Computed values

NaInS2 in Pna21 / r²SCAN / calculated E_g^dir: 2.61 eV
monoclinic Cu2GeS3, (100)-plane biaxial strain: -3% / PBEsol / volume: 17 Å³/atom
GaZn3Mg in P2_1/m / r²SCAN / volume: 17 Å³/atom
Eu3As2S8 in R-3c / r²SCAN+rVV10 / 1D u_rms(Eu) at 298 K: 0.135 Å / 1D u_rms(As) at 298 K: 0.125 Å / 1D u_rms(S) at 298 K: 0.142 Å
non-crystalline Ga5Ge18Te77 / r²SCAN+rVV10 (remark: a learned potential made the glass; its conductivities tend to be high) / amorphous limit of thermal conductivity (Cahill–Pohl) at 300 K: 0.24 W/m-K / high-temperature amorphous limit of thermal conductivity (Cahill–Pohl): 0.24 W/m-K / P-wave velocity V_P: 2.23 km s⁻¹ / transverse sound velocity: 1.21 km s⁻¹
VCaO2 in R-3m / r²SCAN+U / average net Bader charge per Ca atom: 1.48 e / average net Bader charge per V atom: 1.48 e / average net Bader charge per O atom: -1.48 e
BiLa4TeS2 in Imma / r²SCAN+rVV10 / real dielectric function ε_1(633 nm): 3.9 / absorptive part ε_2 of the complex permittivity for 633 nm light: 4.9
Pt3NiSr2Ge4 in P-4m2 / r²SCAN / plasma frequency: 4.60 eV / square root of the mean-square Fermi velocity: 5.84 ×10⁵ m/s / ρ_0 × λ: 13.9 ×10⁻¹⁶ Ω m² / lowest plasma frequency ω_p: 2.84 eV / largest intraband plasma frequency: 5.27 eV / product of resistivity and electron mean free path along the most favourable axis: 10.3 ×10⁻¹⁶ Ω m²
Ni2Ge in P6_3/mmc, (10-10) face, top layer half a layer of Ni, then NiGe / r²SCAN / WF: 4.8 eV
AlCo2FeC in P4/mmm, (100)-plane biaxial strain: +1% / r²SCAN / minimum optical phonon frequency ω_min at the Γ point (imaginary modes negative): 97.38 cm⁻¹
ScCrPt6 in P4/mmm / r²SCAN / density of states at the Fermi level: 1.06 per eV per atom
Ga2(HPO3)3·4H2O in P2_1 / r²SCAN / average net Bader charge per Ga atom: 2.13 e / average net Bader charge per H atom: 0.31 e / average net Bader charge per P atom: 3.69 e / average net Bader charge per O atom: -1.44 e